{"formula": "monoclinic Fe5Cs4O10", "sg": "C2", "xc": "r2SCAN+U", "largest atomic moment [μB]": 3.66, "magnetisation [T]": 0.00, "lead of parallel spins over the best other order [meV per magnetic atom]": -208}
{"formula": "hexagonal ZnBe3Tc2", "sg": "P6_3/mmc", "xc": "r²SCAN", "density [g/cm³]": 7.57, "cohesive energy [eV/atom]": 4.50, "states at Fermi level [per eV per atom]": 0.456}